Sn₄NiIr [P4/mmm]; r2SCAN+rVV10; cell volume (Z = 1): 122.9 Å³; volume per atom: 20.48 Å³
Ti3Pt2Au [P4/mmm]; DFT (PBEsol); cell volume: 94.47 Å³; number of atoms in the cell: 6; volume per atom: 15.74 Å³
WHfB₂ [Amm2]; rev-vdW-DF2; cell volume: 91.11 Å³; number of formula units Z: 2
Ca2MnO3 [Immm]; rigid-ion Morse (force field); cell volume (12 atoms): 153.6 Å³
Cs₃NiO₆ [P1̄]; r2SCAN+U; cell volume: 454.6 Å³; number of formula units Z: 2
Bi₅Sr₂O₈Cl₃ [P4mm]; r2SCAN+rVV10; cell volume: 332.5 Å³; number of formula units Z: 1
Na₂YMoO₈P [Ibca]; r2SCAN meta-GGA; cell volume (104 atoms): 1493 Å³
L12 AuAg3 [Pm-3m]; PET-MAD-S 1.6 (machine-learned potential); cell volume: 70.32 Å³; number of atoms in the cell: 4